Computed values

crystal  space group  method  resistivity at 300 K of a square wire 8 nm wide in r2SCAN [μΩ cm]
MgAuSb  F-43m, no. 216  r2SCAN meta-GGA  89.0
KSrAg₂Sb₂  P-3m1, no. 164  r2SCAN meta-GGA  26.1
V₂Mo  P-3m1, no. 164  r2SCAN meta-GGA  23.8